* Cr1 F8 Os1 [C2/m]: r²SCAN+U conventional cell volume (20 atoms) 250.0 Å³, volume per atom 12.50 Å³
* Al2 Ga1 In1 Se6 [P1]: PBEsol conventional cell volume 255.7 Å³, number of formula units Z 1, volume per atom 25.57 Å³